crystal; symmetry; method; result
Al₂GaYO₆; R3, #146; r²SCAN; "cell volume (hexagonal axes) 299.9 Å³; number of atoms in the cell 30"
GeI₂; P6₃/mmc, #194; r2SCAN+D4; cell volume V (6 atoms) 217.0 Å³
Al₇O₂₃P₅; P1, #1; r²SCAN; "unit cell volume 476.7 Å³; number of formula units Z 1"
Cd₃TeO₆; P2₁/c, #14; r2SCAN+rVV10; "unit-cell volume 248.2 Å³; number of atoms in the cell 20"
AlNiRu₂; Fm3̄m, #225; r²SCAN; "unit cell volume (16 atoms) 203.6 Å³; volume per atom 12.72 Å³"
Na₂KAsO₄; I4̄2m, #121; DFT-LDA; cell volume (16 atoms) 226.7 Å³
Zn₂CuPdBa₄; P6̄m2, #187; rVV10; "cell volume V 298.2 Å³; number of formula units Z 1"
GaCu₂Sc; P4/mmm, #123; rev-vdW-DF2; "volume of the unit cell 62.36 Å³; number of formula units Z 1"
Ba₆BiLiN₂; P6̄m2, #187; GGA-PBEsol; unit cell volume (10 atoms) 349.8 Å³
antifluorite Na₂S; -; MACE-MPA-0 (machine-learned potential); "unit cell volume 284.9 Å³; number of formula units Z 4"
Cd₂MgBeTeSe₃; Cm, #8; AM05; cell volume V (16 atoms) 418.4 Å³
Co2Pt2Cu; Imm2; PET-OMat-S (machine-learned potential); "unit cell volume 131.9 Å³; number of atoms in the cell 10"